Computed values

CrO₆Zn₃ [R3] was studied in MACE-MPA-0 (machine-learned potential), where its unit cell volume (hexagonal axes, Z = 3) equals 314.2 Å³.
ordered Hf₀.₅Zr₀.₅O₂ [Cmmm] was studied in DFT (PBEsol), where its unit cell volume equals 150.4 Å³ and its number of atoms in the cell equals 12.
Within PET-OMat-S (machine-learned potential), BeHgSe₃Zn [Imm2] is found to have a unit cell volume of 281.7 Å³ and a number of formula units Z of 2.
Within r2SCAN+rVV10, BaCaBi [I4/mmm] is found to have a unit cell volume (12 atoms) of 466.3 Å³ and a volume per atom of 38.86 Å³.
GeN₂Zn [P6̄m2] was studied in PBEsol+D3(BJ), where its unit cell volume (Z = 1) equals 49.37 Å³ and its volume per atom equals 12.34 Å³.
Al₄Co₅NiTa₂ [I4/mmm] was studied in r2SCAN meta-GGA, where its unit cell volume equals 292.2 Å³ and its number of atoms in the cell equals 24.
Fe5IrSi2 [P-4m2] was studied in DFT (PBEsol), where its unit cell volume equals 89.93 Å³ and its number of atoms in the cell equals 8.
Within r2SCAN+rVV10, RbKVSe2S [C2/m] is found to have a unit cell volume of 726.7 Å³ and a number of formula units Z of 4.
Mg₃Sb₂ [P3̄m1] was studied in DFT (PBEsol), where its unit cell volume (5 atoms) equals 129.1 Å³.
Within DFT (PBEsol), MgTe₂Zn [P3m1] is found to have a unit cell volume of 122.6 Å³ and a number of formula units Z of 1.
YbP [Fm-3m] was studied in HSE06 hybrid DFT, where its unit cell volume equals 178.3 Å³ and its number of atoms in the cell equals 8.
Within r2SCAN+rVV10, BaInAlSe4 [P4/nbm] is found to have a unit cell volume (14 atoms) of 427.7 Å³ and a volume per atom of 30.55 Å³.
CaCu₃Ge₄O₁₂ [Im3̄] was studied in DFT (PBEsol), where its unit cell volume equals 378.3 Å³ and its number of atoms in the cell equals 40.
zinc-blende BP was studied in r2SCAN+D3(BJ), where its unit cell volume (8 atoms) equals 92.39 Å³.
CGe₃Si₃Sn [Cm] was studied in GFN1-xTB (tight binding), where its unit cell volume (16 atoms) equals 328.5 Å³.
Within r2SCAN+rVV10, B₂OsW₂ [Pnnm] is found to have a unit cell volume of 221.8 Å³ and a number of atoms in the cell of 20.
HfPtSe₆Zr [P3m1] was studied in r2SCAN+rVV10, where its unit cell volume (Z = 1) equals 217.1 Å³.
Within r2SCAN meta-GGA, AlCrMgS₄ [Imma] is found to have a unit cell volume of 526.7 Å³ and a number of atoms in the cell of 28.
Within DFT-LDA, Ni is found to have a unit cell volume of 40.14 Å³ and a number of atoms in the cell of 4.
Within r2SCAN+rVV10, TaO2(ClO2) [Cc] is found to have a unit cell volume of 339.1 Å³, a number of atoms in the cell of 24 and a volume per atom of 14.13 Å³.
La3NiIr2Sn3 [P-62m] was studied in r2SCAN meta-GGA, where its unit cell volume (Z = 1) equals 204.3 Å³.
Y2ZrGeSe6 [P-1] was studied in r2SCAN+rVV10, where its unit cell volume equals 976.0 Å³, its number of atoms in the cell equals 40 and its volume per atom equals 24.40 Å³.
Within PET-OMat-S (machine-learned potential), Ti2TaNb8 [C2/m] is found to have a unit cell volume (22 atoms) of 397.9 Å³.
Within PET-OMat-S+D3(BJ) (machine-learned potential), Al₃Ga₂InSb₆ [C2] is found to have a unit cell volume of 717.9 Å³ and a number of formula units Z of 2.